DFT results

| compound | symmetry | method | direction-averaged hole mass mh (harmonic mean) [m_0] |
|---|---|---|---|
| ScAgCdP2 | P3m1 | HSE06 hybrid DFT | 0.205 |